DFT results

Ca2MoO5 in C2 was studied in LDA+U (remark: doubtful), where its hole mass (harmonic mean over directions) equals 2.297 m_e.
Bi2Ca4O in I4/mmm ((100) biaxial strain, ε = +3%) was studied in r²SCAN, where its hole mass (harmonic mean over directions) equals 0.215 m_e, its energy relative to the unstrained cell equals 14.24 meV/atom and its mean in-plane stress, positive in tension equals 2.834 GPa.
Within r²SCAN, BiLaO2Se in P2_1/m (remark: doubtful) is found to have a hole mass (harmonic mean over directions) of 1.009 m_e.
Within r²SCAN, O3Sr2Zn in P-3m1 (remark: doubtful) is found to have a hole mass (harmonic mean over directions) of 1.253 m_e.
Within LDA+U, Cu2MoO4 in Fd-3m is found to have a hole mass (harmonic mean over directions) of 2.512 m_e.
Br3Cs2F2I in I4mm was studied in r²SCAN+rVV10, where its hole mass (harmonic mean over directions) equals 1.717 m_e and its energy of mixing from CsI2F and CsBr2F in the P4/mmm structure equals -24.12 meV/atom.
Within vdW-DF3-opt2, CdI2Mg in P6_3/mmc is found to have a hole mass (harmonic mean over directions) of 0.746 m_e.
tellurite (O2Te) (uniaxial [001] strain of +0.8%) was studied in rev-vdW-DF2 (remark: doubtful), where its hole mass (harmonic mean over directions) equals 0.901 m_e.